Calculated properties

We ran HSE06 on CaO₂₄Pb₇Ti₈ [Pm-3m, #221] and found that its magnetic moment per formula unit is 0.00 μB.

We ran PBE on strontium manganite [P6₃/mmc, #194] (remark: other calculations of this phase find no net moment) and found that its total magnetic moment is 3.0 μB per formula unit.

When MnPd₆Ta [P4/mmm, #123] is calculated with r2SCAN, the magnetic moment is 4.63 μB/formula unit.

When Cl₆K₄Mg [R-3c, #167] is calculated with r2SCAN, the total spin moment is 0.00 μB/formula unit.

We ran rev-vdW-DF2 on IInTe [P2₁/c, #14] and found that its magnetic moment is 0.00 μB per formula unit.

We ran PBE on Cs₃S₄Se₂U₃ [C2/m, #12] and found that its net magnetic moment per f.u. is 0.00 μ_B.

When Co₅Ge [C2/m, #12] is calculated with r2SCAN, the total spin moment is 8.78 μB per formula unit.

When titanium dioxide-B is calculated with r2SCAN, the total spin moment is 0.00 μB/formula unit.

When CsMnAs [P4/nmm] is calculated with PBEsol, the magnetic moment is 0.00 μB per formula unit.

We ran WC on lanthanum cobaltite [Imma, #74] (remark: another spin order may be lower) and found that its magnetic moment per formula unit is 1.21 μB.

We ran MS1 on Co₅MgTi₄ [P4/mmm, #123] (remark: doubtful) and found that its net moment is 3.66 μB/formula unit.

When Tl4SnTeBr4 [R3m] is calculated with r2SCAN+rVV10, the net moment is 0.00 μB/formula unit.

We ran r2SCAN on ZnGa2TiO6 [R-3m] and found that its magnetic moment per formula unit is 0.00 μB.

We ran r2SCAN on Ce4UN5 [I4/mmm] and found that its net magnetic moment is 0.6 μB per formula unit.

We ran r2SCAN+U on Ba7BiCu4Ir4O24 [P42] and found that its magnetic moment is 0.00 μB/formula unit.

When CrSn [R3, #146] is calculated with r2SCAN, the total spin moment is 0.00 μB/formula unit.